With HSE06, we obtain for triclinic C12H10O16Tb2 (P-1) (remark: 4f levels left out) a calculated energy gap of 4.71 eV.
Calculations on orthorhombic Nb2Ru3Ta (Pmma) with r²SCAN yield a ⟨q_Bader⟩(Ta) of 1.30 e, a ⟨q_Bader⟩(Nb) of 1.09 e and a ⟨q_Bader⟩(Ru) of -1.16 e.
Calculations on an interstitial H atom in Suzuki-type CdCl8Na6 (in the growth environment that most promotes this defect) with r2SCAN with HSE06 band edges yield a defect formation enthalpy with the Fermi energy at midgap of 1.93 eV.
With r²SCAN, we obtain for La2Ag2SnSi (P3m1) a ΔHf of -0.64 eV atom⁻¹.